Simulation summary

rhombohedral MgY3Zn4 (space group R-3m), V_Zn^{0} center (8-fold site), 32-site supercell, all Δμ = 0 relative to the elemental phases
functional: r²SCAN+SOC
remark: doubtful: it includes the strain energy of another functional's geometry
formation energy E_f: 1.24 eV